First-principles data

Sn2TiNbO6 (space group P4/mmm, #123) by SevenNet-0 (machine-learned potential) => cell volume V (Z = 1) 131.1 Å³, volume per atom 13.11 Å³
Na2Mn3F12 (space group R-3, #148) by r2SCAN+U => cell volume V (hexagonal axes, 51 atoms) 637.5 Å³
Na2AsTe2 (space group P212121, #19) by r2SCAN+rVV10 => cell volume V 1173 Å³, number of atoms in the cell 40
CdSb2 (space group Pna21, #33) by PET-OMAD-S (machine-learned potential) => cell volume V (Z = 4) 421.5 Å³
BaHgSnS4 (space group Ama2, #40) by r²SCAN => cell volume V 801.4 Å³, number of atoms in the cell 28, volume per atom 28.62 Å³
Ti5MoCuGe (space group Pmm2, #25) by GGA-PBEsol => cell volume V 120.1 Å³, number of atoms in the cell 8, volume per atom 15.01 Å³
Y4O (space group Pm-3m, #221) by GGA-PBEsol => cell volume V (5 atoms) 116.2 Å³
MnVO3(SO4) (space group P1, #1) by r2SCAN+U+rVV10 => cell volume V 125.3 Å³, number of atoms in the cell 10, volume per atom 12.53 Å³
IrRu7 (space group Fm-3m, #225) by r²SCAN => cell volume V 438.1 Å³, number of atoms in the cell 32
ThAg2 (space group P6/mmm, #191) by r²SCAN => cell volume V (3 atoms) 68.63 Å³
BeMg2ZnS4 (space group C2) by SOGGA11 => cell volume V 319.5 Å³, number of formula units Z 2
FrMnP4O12 (space group P21, #4) by r2SCAN+U => cell volume V (Z = 2) 528.1 Å³
AgAlTe2 (space group I-42d, #122) by PET-OMAD-S (machine-learned potential) => cell volume V 480.2 Å³, number of atoms in the cell 16
ZrTaNb4N6 (space group C2/m) by GGA-PBEsol => cell volume V (Z = 2) 257.2 Å³
Ni3RuSi2 (space group Pmc21, #26) by r²SCAN => cell volume V (12 atoms) 137.3 Å³
cubic BaTiO3 by SevenNet-0 (machine-learned potential) => cell volume V 65.71 Å³, number of atoms in the cell 5, volume per atom 13.14 Å³
ZrPtSi (space group Pnma) by r²SCAN => cell volume V (Z = 4) 196.3 Å³, volume per atom 16.36 Å³
Cd4ZnSeTe4 (space group I-4m2, #119) by HISS => cell volume V 642.9 Å³, number of formula units Z 2
CO2 (space group P3221) by SevenNet-l3i5 (machine-learned potential) => cell volume V (9 atoms) 68.69 Å³, volume per atom 7.632 Å³
TiTaVSi6 (space group P2, #3) by AM05 => cell volume V (Z = 1) 121.1 Å³, volume per atom 13.46 Å³
PbZrTa2Se8 (space group Cm, #8) by GGA-PBEsol => cell volume V (Z = 2) 669.8 Å³
LiGaSn2O6 (space group R3) by SevenNet-0+D3(BJ) (machine-learned potential) => cell volume V (hexagonal axes) 333.1 Å³, number of atoms in the cell 30
W5Nb (space group Cmmm) by GGA-PBEsol => cell volume V (12 atoms) 191.4 Å³
ScInN2 (space group P-1) by PET-MAD-S 1.6 (machine-learned potential) => cell volume V 191.1 Å³, number of formula units Z 4, volume per atom 11.94 Å³